Q: What does r²SCAN give for FePd₆Al (space group #225)?
A: The unit cell volume is 462.1 Å³ and the number of formula units Z is 4.